First-principles data

With r2SCAN, we obtain for TiVC (titanium vanadium carbide) (space group Cm) (remark: doubtful) an e-ph coupling constant of 0.788 and an average distance an electron travels between collisions at 300 K of 1.394 nm.

With PBEsol, we obtain for trigonal BaSi2 (space group P-3m1) (-0.75% biaxial strain in the (11-20) plane) an e-ph coupling constant of 0.427 and an average distance an electron travels between collisions at 300 K of 7.732 nm.

Calculations on Pt2CuAl (space group Pmmm) with r2SCAN yield an e-ph coupling constant of 0.158 and an average distance an electron travels between collisions at 300 K of 29.31 nm.